Compound; Space group; Theory; Result
Tl₃Cu₂ZnF₉; P3̄m1; r2SCAN; "sizes of spin moments (with spin-orbit coupling, Cu) 0.76 μB; net spin moment (with spin-orbit coupling) 1.99 μB per formula unit"
Ce₂Pt₇Si₄; Pnma; r2SCAN; sizes of spin moments (with spin-orbit coupling, Ce) 0.82 μB
Li₃Tl₃CrBr₈; C2/m; r2SCAN+U+rVV10; "sizes of spin moments (with spin-orbit coupling, Cr) 3.60 μB; net spin moment (with spin-orbit coupling) 4.00 μB per formula unit"
Hf2FeRu; P4/mmm; r2SCAN; sizes of spin moments (with spin-orbit coupling, Fe) 1.13 μB
Cs₂Rb₂IrO₄; C2/m; r2SCAN; "sizes of spin moments (with spin-orbit coupling, Ir) 1.12 μB; sizes of spin moments (with spin-orbit coupling, O) 0.26 μB"
VSn₂; I4/mcm; r2SCAN; sizes of spin moments (with spin-orbit coupling, V) 2.08 μB
Fr₃Mn₂Br₇; I4/mmm; r2SCAN+U+rVV10; sizes of spin moments (with spin-orbit coupling, Mn) 4.52 μB
HgTi₂I₆; C2/m; r2SCAN+U+rVV10; "sizes of spin moments (with spin-orbit coupling, Ti) 0.97 μB; net spin moment (with spin-orbit coupling) 2.01 μB per formula unit"
Y₆CoSn₂; Imm2; r2SCAN; "sizes of spin moments (with spin-orbit coupling, Co) 1.36 μB; net spin moment (with spin-orbit coupling) 2.12 μB per formula unit"
TlGdSeS; R3m; r2SCAN+rVV10; sizes of spin moments (with spin-orbit coupling, Gd) 6.94 μB
Cs₂Li₂PuO₄; C2/m; r2SCAN+U; sizes of spin moments (with spin-orbit coupling, Pu) 3.40 μB
Rb2CrNp2S6; C2/m; r2SCAN+rVV10; "sizes of spin moments (with spin-orbit coupling, Cr) 2.92 μB; sizes of spin moments (with spin-orbit coupling, Np) 3.13 μB; net spin moment (with spin-orbit coupling) 9.73 μB per formula unit"